HSE06 defect energies in mass action gives 4H-SiC with aluminum doping of 10^20.4 cm⁻³ for a growth temperature of 2200 °C and an anion share of 1 a log₁₀(p/cm⁻³) of 19.55, a base-10 logarithm of the compensating charge per cubic centimeter of 17.87 and a μ − μ_sat of 0.0991 eV.
VASP (PBEsol with hybrid band edges) gives GaAs (dopant: Zn, doping density: 10^19.39/cm³, growth: 900 °C at anion share 1) a log₁₀(p/cm⁻³) of 19.29, a base-10 logarithm of the compensating charge per cubic centimeter of 18.71, a decimal logarithm of the solubility in atoms per cubic centimetre of 20.17 and a μ − μ_sat of -0.352 eV.
VASP (PBEsol with hybrid band edges) gives a sample of GaSe grown at 900 °C (anion share 0.8) with 10^17.3 Cd and 10^19.5 Te dopant atoms per cubic centimeter a log₁₀(p/cm⁻³) of 15.69, a base-10 logarithm of the compensating charge per cubic centimeter of 17.12, a decimal logarithm of the solubility in atoms per cubic centimetre of 18.27 and a μ − μ_sat of -0.407 eV.